Computed values

We ran r2SCAN+U on 9R-barium manganite (R$\bar{3}$m) (at T = 600 K) and found that its intragrain lattice thermal conductivity along a for a grain size of 100 nm is 2.4 W/mK, its lattice thermal conductivity along the b axis within a single 100 nm grain is 2.4 W/mK and its grain-interior phonon thermal conductivity parallel to c at 100 nm grain size is 3.2 W/mK.

We ran r2SCAN on a self-trapped hole in lanthanum diarsenide (LaAs$_2$) (Cc) (remark: no self-trapped carrier was found) and found that its polaron binding energy is 0.00 eV.

We ran r2SCAN on CaRhIn$_2$ (Cmcm) and found that its 4d orbital population per Rh atom (occupied states) is 8.6, its occupied Rh 4d band center relative to the Fermi level is -2.03 eV, its 5s orbital population per In atom (occupied states) is 1.2, its occupied In 5s band center relative to the Fermi level is -5.78 eV, its 5p orbital population per In atom (occupied states) is 2.3 and its occupied In 5p band center relative to the Fermi level is -2.68 eV.

We ran r2SCAN on AgRu(SO$_4$)$_2$ (C2/m) and found that its shear modulus is 27.1 GPa, its modulus of elasticity is 69.6 GPa, its Poisson's ratio is 0.28, its density ρ is 4.37 g/cc, its bulk modulus (K) is 40.0 GPa and its Ranganathan–Ostoja-Starzewski anisotropy index is 2.2.

When LuCuO$_2$ (11$\bar{2}$0) (P6$_3$/mmc) (LuCuO$_2$ termination above LuCuO$_2$, from the bulk band edges) is calculated with HSE06, the surface ionisation energy is 4.94 eV.

When ThPtGa (P$\bar{6}$2m) is calculated with r2SCAN, the volume is 21.2 Å³/atom.

We ran r2SCAN on Co$_3$PdSb$_{12}$ (R$\bar{3}$) and found that its incompressibility is 87 GPa.

When PbTe$_2$ (I4/mcm) is calculated with PBEsol, the volume is 32.0 Å³/atom.